r2SCAN+U run on MgCoPdO4 (space group Imma), at 600 K finished: phonon frequency at 50% of cumulative κ_lat (grain size 100 nm) = 92 1/cm, phonon frequency at 90% of cumulative κ_lat (grain size 100 nm) = 238 1/cm
r2SCAN+rVV10 run on Cd2 S1 Se1 (space group No. 122), evaluated at temperature T = 300 K finished: phonon frequency at 50% of cumulative κ_lat (grain size 100 nm) = 35 1/cm, phonon frequency at 90% of cumulative κ_lat (grain size 100 nm) = 92 1/cm
r2SCAN+U run on hexagonal perovskite Ba3Cr2WO9, evaluated at temperature T = 600 K finished: phonon frequency at 50% of cumulative κ_lat (grain size 100 nm) = 70 1/cm, phonon frequency at 90% of cumulative κ_lat (grain size 100 nm) = 322 1/cm
r2SCAN+U run on scandium chromite (ScCrO3) (space group No. 62), evaluated at temperature T = 600 K finished: phonon frequency at 50% of cumulative κ_lat (grain size 100 nm) = 115 1/cm, phonon frequency at 90% of cumulative κ_lat (grain size 100 nm) = 416 1/cm
r2SCAN run on Cd1 Ge2 O5 (space group No. 2), evaluated at temperature T = 300 K finished: phonon frequency at 50% of cumulative κ_lat (grain size 100 nm) = 91 1/cm, phonon frequency at 90% of cumulative κ_lat (grain size 100 nm) = 323 1/cm
r2SCAN+U run on strontium iron oxide Sr4Fe4O11 (space group No. 65), evaluated at temperature T = 300 K finished: phonon frequency at 50% of cumulative κ_lat (grain size 100 nm) = 94 1/cm, phonon frequency at 90% of cumulative κ_lat (grain size 100 nm) = 357 1/cm
r2SCAN+rVV10 run on Nb2 Ni1 S4 Se2 (space group No. 12), evaluated at temperature T = 600 K finished: phonon frequency at 50% of cumulative κ_lat (grain size 100 nm) = 68 1/cm, phonon frequency at 90% of cumulative κ_lat (grain size 100 nm) = 166 1/cm
r2SCAN run on lanthanum hafnium selenide La2HfSe5 (space group No. 62), evaluated at temperature T = 300 K finished: phonon frequency at 50% of cumulative κ_lat (grain size 100 nm) = 43 1/cm, phonon frequency at 90% of cumulative κ_lat (grain size 100 nm) = 120 1/cm
r2SCAN run on GdS2 (space group P21/c), at 300 K finished: phonon frequency at 50% of cumulative κ_lat (grain size 100 nm) = 65 1/cm, phonon frequency at 90% of cumulative κ_lat (grain size 100 nm) = 155 1/cm